Computed values

- Ga₄CdP₄S (space group R3m): HSE06+D3 formation energy from the elements -0.53 eV per atom
- Zn₆Cu₂Ag₂LuLa (space group Imm2), biaxially strained by +1.6% in the (010) plane: PBEsol V/N 17.1 Å³ per atom
- B₂ClBr₅ (space group Pm): G0W0+BSE binding energy E_b of the lowest-energy direct exciton 2.904 eV, energy of the first bright exciton 5.556 eV, index of refraction n at a wavelength of 589 nm accounting for electron-hole attraction 1.682
- InAs/Al₀.₁₈₇₅In₀.₈₁₂₅P, coherently strained to (001)-oriented InP: HSE06 + spin-orbit coupling electron barrier from InAs into Al0.1875In0.8125P 0.722 eV, hole barrier from InAs into Al0.1875In0.8125P 0.635 eV, calculated band gap of InAs 0.319 eV, calculated band gap of Al0.1875In0.8125P 1.676 eV